According to DFT (r2SCAN), Cu₂RuGa [#123] has a shear modulus G of 67.3 GPa, an elastic modulus (E) of 180 GPa, a Poisson ratio of 0.33, a ρ_calc of 9.71 g/cm^3, a bulk modulus −V(∂P/∂V) of 181 GPa and a universal elastic anisotropy (AU) of 2.7.

At the r²SCAN+U level, MnSeO₃ [#62] shows a shear modulus G of 43 GPa and an elastic modulus (E) of 111 GPa.

At the DFT (r2SCAN) level, Nb₂FeSi₃ [#194] shows a shear modulus G of 144 GPa, an elastic modulus (E) of 357 GPa, a Poisson ratio of 0.24, a ρ_calc of 6.87 g/cm^3, a bulk modulus −V(∂P/∂V) of 229 GPa and a universal elastic anisotropy (AU) of 0.11.

In experiments on FeP3O9 (amorphous), the density is 2.8 g/cm³ (melt-quenched glass). According to r²SCAN+U, FeP3O9 [Cc] has a shear modulus G of 49.1 GPa, an elastic modulus (E) of 115 GPa, a Poisson ratio of 0.17, a ρ_calc of 3.05 g/cm^3, a bulk modulus −V(∂P/∂V) of 56.3 GPa and a universal elastic anisotropy (AU) of 0.27.

At the DFT (r2SCAN) level, ZrRh2Cu [P4/mmm] shows a shear modulus G of 86 GPa and an elastic modulus (E) of 227 GPa.

As measured, PbTiO3 (P4mm) has a Young's modulus of 81 GPa (298 K). At the r²SCAN+U level, tetragonal PbTiO₃ shows a shear modulus G of 43 GPa and an elastic modulus (E) of 108 GPa.

According to DFT (r2SCAN), HoZrN2 [R-3m] has a shear modulus G of 162 GPa and an elastic modulus (E) of 391 GPa.

At the r²SCAN+rVV10 level, AgZn₂InSe₄ [#160] shows a shear modulus G of 20 GPa and an elastic modulus (E) of 54 GPa.

At the DFT (r2SCAN) level, La₆CoIr₂Au [#146] shows a shear modulus G of 14.8 GPa, an elastic modulus (E) of 38.6 GPa, a Poisson ratio of 0.31, a ρ_calc of 8.04 g/cm^3, a bulk modulus −V(∂P/∂V) of 33.1 GPa and a universal elastic anisotropy (AU) of 0.54.

According to DFT (r2SCAN), PrNi4B [P6/mmm] has a shear modulus G of 75.8 GPa, an elastic modulus (E) of 196 GPa, a Poisson ratio of 0.30, a ρ_calc of 8.38 g/cm^3, a bulk modulus −V(∂P/∂V) of 161 GPa and a universal elastic anisotropy (AU) of 0.06.

At the DFT (r2SCAN) level, Y₂NiIrZn [#44] shows a shear modulus G of 35.3 GPa, an elastic modulus (E) of 95.8 GPa, a Poisson ratio of 0.36, a ρ_calc of 8.56 g/cm^3, a bulk modulus −V(∂P/∂V) of 111 GPa and a universal elastic anisotropy (AU) of 0.69.

At the DFT (r2SCAN) level, Mg₃In₅ [#139] shows a shear modulus G of 15.8 GPa, an elastic modulus (E) of 42.4 GPa, a Poisson ratio of 0.35, a ρ_calc of 5.71 g/cm^3, a bulk modulus −V(∂P/∂V) of 45.7 GPa and a universal elastic anisotropy (AU) of 0.21.

According to DFT (r2SCAN), Zr₆Pt₇Al₁₆ [#225] has a shear modulus G of 93.1 GPa, an elastic modulus (E) of 234 GPa, a Poisson ratio of 0.25, a ρ_calc of 8.26 g/cm^3, a bulk modulus −V(∂P/∂V) of 159 GPa and a universal elastic anisotropy (AU) of 0.12.

At the DFT (r2SCAN) level, SrHf₃N₄ [#194] shows a shear modulus G of 146 GPa and an elastic modulus (E) of 357 GPa.

At the DFT (r2SCAN) level, LiBC [#194] shows a shear modulus G of 140 GPa, an elastic modulus (E) of 324 GPa, a Poisson ratio of 0.16, a ρ_calc of 2.17 g/cm^3, a bulk modulus −V(∂P/∂V) of 129 GPa and a universal elastic anisotropy (AU) of 4.3.

According to DFT (r2SCAN), Ca₂NCl [#166] has a shear modulus G of 44 GPa and an elastic modulus (E) of 107 GPa.